Calculated properties

With G0W0 from r2SCAN, we obtain for In₅F₁₂ in Im3̄ a Fermi-level band narrowing in r2SCAN-based single-shot GW of -13 %, a width of the occupied bands in r²SCAN-based single-shot GW of 0.99 eV and a Fermi-level renormalisation factor Z from single-shot GW on r²SCAN of 0.59.
Calculations on Ca₄S₃ in R3̄m with G0W0 from r2SCAN yield a Fermi-level band narrowing in r2SCAN-based single-shot GW of -24 %, a width of the occupied bands in r²SCAN-based single-shot GW of 2.35 eV and a Fermi-level renormalisation factor Z from single-shot GW on r²SCAN of 0.617.